| compound | space group | case | method | result |
|---|---|---|---|---|
| Suzuki phase Na6CdCl8 | - | S_Cl, Wyckoff 24e, x = 0.24, y = 0, z = 0 | r2SCAN with HSE06 band edges | charge-state transition level (3+/2+) referenced to the VBM 0.60 eV; charge-state transition level (3+/2+) under the CBM 5.00 eV; charge-state transition level (2+/1+) referenced to the VBM 0.84 eV; charge-state transition level (2+/1+) under the CBM 4.76 eV; charge-state transition level (1+/0) referenced to the VBM 1.59 eV; charge-state transition level (1+/0) under the CBM 4.01 eV |
| Ag2CdSiSe2S2 | C2 | N_Se | DD-RSH-CAM | charge-state transition level (0/1-) referenced to the VBM 0.51 eV; charge-state transition level (0/1-) under the CBM 1.65 eV |
| CaZn3O4 | Cm | Vac_Ca | r2SCAN with HSE06 band edges | charge-state transition level (1-/2-) referenced to the VBM 2.15 eV; charge-state transition level (1-/2-) under the CBM 0.88 eV |
| La3SbO3 | C2/m | Vac_Sb | r2SCAN with HSE06 band edges | charge-state transition level (2+/1+) referenced to the VBM 0.43 eV; charge-state transition level (2+/1+) under the CBM 0.87 eV |